Simulation summary

According to DFT-PBE, rhombohedral Au$_{3}$Zn$_{2}$ (space group R-3m) has a unit-cell volume (hexagonal axes) of 253.6 Å³, a number of formula units Z of 3 and a volume per atom of 16.90 Å³. At the PET-OMat-S (machine-learned potential) level, tetragonal Fe$_{3}$Rh$_{4}$Si (space group I4/mmm) shows a volume of the conventional unit cell of 213.6 Å³ and a number of atoms in the cell of 16. According to DFT-r2SCAN, tetragonal Sr$_{2}$MgIn$_{3}$Sn$_{4}$ (space group P-4m2) has a unit cell volume of 302.9 Å³, a number of atoms in the cell of 10 and a volume per atom of 30.29 Å³. According to LAK, trigonal CsRbMgCrH$_{6}$ (space group P3m1) has a unit cell volume (Z = 1) of 170.1 Å³. According to DFT-r2SCAN, orthorhombic SnGeSi (space group Pmm2) has a unit cell volume (12 atoms) of 306.4 Å³ and a volume per atom of 25.54 Å³. According to r2SCAN+D3(BJ), monoclinic Zn$_{3}$CdO$_{2}$S$_{2}$ (space group C2) has a volume of the conventional unit cell of 257.8 Å³ and a number of atoms in the cell of 16. At the DFT-PBEsol level, cubic VCr$_{3}$ (space group Fm-3m) shows a unit cell volume of 183.9 Å³ and a number of atoms in the cell of 16. According to PET-OMat-S (machine-learned potential), hexagonal Pd$_{2}$Ga$_{3}$ (space group P6$_{3}$/mmc) has a unit cell volume (Z = 2) of 177.7 Å³.